Simulation summary

## SnBi3 (space group R-3m)
r2SCAN+rVV10 results
number of electrons in occupied 6p states per Bi atom: 3.1
band center ε_6p − EF of occupied Bi states: -2.55 eV

## C3H6N8Na2O4 (space group P-1)
r2SCAN+rVV10 results
number of electrons in occupied 1s states per H atom: 0.4
occupied H 1s band center relative to the valence band maximum: -6.21 eV

## SrGaAl3 (space group I4mm)
r2SCAN results
number of electrons in occupied 4s states per Ga atom: 1.1
band center ε_4s − EF of occupied Ga states: -7.13 eV
number of electrons in occupied 4p states per Ga atom: 2.6
band center ε_4p − EF of occupied Ga states: -3.08 eV
number of electrons in occupied 3p states per Al atom: 2.3
band center ε_3p − EF of occupied Al states: -3.43 eV

## BaTaSe3 (space group P63/mmc)
r2SCAN+rVV10 results
number of electrons in occupied 5p states per Ba atom: 6.0
band center ε_5p − EF of occupied Ba states: -14.40 eV
number of electrons in occupied 5d states per Ta atom: 3.8
number of electrons in occupied 4p states per Se atom: 4.8
band center ε_4p − EF of occupied Se states: -3.75 eV

## RbBa2ReO6 (space group P21/c)
r2SCAN results
number of electrons in occupied 4p states per Rb atom: 5.9
occupied Rb 4p band center relative to the valence band maximum: -9.30 eV
number of electrons in occupied 5p states per Ba atom: 5.9
occupied Ba 5p band center relative to the valence band maximum: -10.77 eV
number of electrons in occupied 5d states per Re atom: 3.8
occupied Re 5d band center relative to the valence band maximum: -4.51 eV

## Mn2Al (space group Cmcm)
r2SCAN results
number of electrons in occupied 3d states per Mn atom: 5.7
band center ε_3d − EF of occupied Mn states: -2.88 eV
number of electrons in occupied 3p states per Al atom: 2.7
band center ε_3p − EF of occupied Al states: -3.41 eV

## Ba3Ag4Sn4 (space group Immm)
r2SCAN results
number of electrons in occupied 5p states per Ba atom: 6.0
band center ε_5p − EF of occupied Ba states: -13.74 eV
number of electrons in occupied 4d states per Ag atom: 9.8
band center ε_4d − EF of occupied Ag states: -4.84 eV
number of electrons in occupied 5s states per Sn atom: 1.6
band center ε_5s − EF of occupied Sn states: -7.16 eV

## Hf5Ge3 (space group P63/mcm)
r2SCAN results
number of electrons in occupied 5d states per Hf atom: 3.1
band center ε_5d − EF of occupied Hf states: -2.28 eV
number of electrons in occupied 4s states per Ge atom: 1.3
band center ε_4s − EF of occupied Ge states: -9.44 eV
number of electrons in occupied 4p states per Ge atom: 3.0
band center ε_4p − EF of occupied Ge states: -3.34 eV